DFT results

Task: estimate the r2SCAN result for α-LuAlB4.
Answer: interband ε2 (3 eV) 11 and interband ε2 (5 eV) 9.4

Q: What does r2SCAN give for Ba2Au3Bi (space group Fmmm)?
A: The interband ε2 (3 eV) is 8.3 and the interband ε2 (5 eV) is 5.7.

Q: What does r2SCAN give for Zr2NbAl (space group P4/mmm)?
A: The interband ε2 (3 eV) is 18 and the interband ε2 (5 eV) is 9.1.

Q: What does r2SCAN give for Ba4SrGa5Sn (space group P-6m2, #187)?
A: The interband ε2 (0.5 eV) is 9.8, the interband ε2 (0.75 eV) is 12, the interband ε2 (1 eV) is 20, the interband ε2 (1.25 eV) is 27, the interband ε2 (1.5 eV) is 28 and the interband ε2 (2 eV) is 22.

Task: estimate the r2SCAN result for BaAuZn2Al (space group Imm2, #44).
Answer: interband ε2 (0.5 eV) 51, interband ε2 (0.75 eV) 34, interband ε2 (1 eV) 38, interband ε2 (1.25 eV) 35, interband ε2 (1.5 eV) 30 and interband ε2 (2 eV) 19

Task: estimate the r2SCAN result for La3AgAu2 (space group P4/mmm).
Answer: interband ε2 (3 eV) 4.8 and interband ε2 (5 eV) 9.1

Task: estimate the r2SCAN result for V2NiRh5 (space group I4/mmm, #139).
Answer: interband ε2 (3 eV) 23 and interband ε2 (5 eV) 6.0

Task: estimate the r2SCAN result for MgAu3Al2 (space group P4/mmm, #123).
Answer: interband ε2 (0.5 eV) 43, interband ε2 (0.75 eV) 55, interband ε2 (1 eV) 56, interband ε2 (1.25 eV) 41, interband ε2 (1.5 eV) 30 and interband ε2 (2 eV) 19

Task: estimate the r2SCAN result for IrPt4Zn5 (space group P4/mmm, #123).
Answer: interband ε2 (3 eV) 11 and interband ε2 (5 eV) 6.5

Q: What does r2SCAN give for SrGa2Al4 (space group Cmmm)?
A: The interband ε2 (0.5 eV) is 62, the interband ε2 (0.75 eV) is 35, the interband ε2 (1 eV) is 31, the interband ε2 (1.25 eV) is 38, the interband ε2 (1.5 eV) is 38 and the interband ε2 (2 eV) is 32.

Q: What does r2SCAN give for Pd3Cu4Au (space group P4/mmm, #123)?
A: The interband ε2 (3 eV) is 9.5 and the interband ε2 (5 eV) is 5.2.

Task: estimate the r2SCAN result for CaAg4Zn2Al (space group R-3m, #166).
Answer: interband ε2 (3 eV) 9.6 and interband ε2 (5 eV) 3.3

Task: estimate the r2SCAN result for Mg2Ga3 (space group P4/mbm).
Answer: interband ε2 (3 eV) 9.4 and interband ε2 (5 eV) 3.3

Task: estimate the r2SCAN result for PdAu6Sn (space group Amm2, #38).
Answer: interband ε2 (0.5 eV) 82, interband ε2 (0.75 eV) 54, interband ε2 (1 eV) 55, interband ε2 (1.25 eV) 30, interband ε2 (1.5 eV) 20 and interband ε2 (2 eV) 14

Task: estimate the r2SCAN result for Ta3Sn (space group Pm-3n, #223).
Answer: interband ε2 (0.5 eV) 54, interband ε2 (0.75 eV) 41, interband ε2 (1 eV) 24, interband ε2 (1.25 eV) 23, interband ε2 (1.5 eV) 28 and interband ε2 (2 eV) 27

Task: estimate the r2SCAN result for NaLaCo4P4 (space group P4/mmm).
Answer: interband ε2 (0.5 eV) 48, interband ε2 (0.75 eV) 37, interband ε2 (1 eV) 26, interband ε2 (1.25 eV) 18, interband ε2 (1.5 eV) 15 and interband ε2 (2 eV) 14